First-principles data

According to r2SCAN+U, PbY16Ni15O56 in R-3m has a unit cell volume (hexagonal axes) of 2880 Å³, a number of atoms in the cell of 264 and a volume per atom of 10.91 Å³.
According to PET-OMAD-S (machine-learned potential), CrB-type ScSi in Cmcm has a unit cell volume (8 atoms) of 141.0 Å³.